At the DFT-LDA level, Zr4C3N (Pm-3m) shows a unit cell volume of 98.19 Å³ and a number of formula units Z of 1. At the hybrid DFT (HSE06) level, V5Pb (Cmmm) shows a unit cell volume of 175.3 Å³ and a number of formula units Z of 2.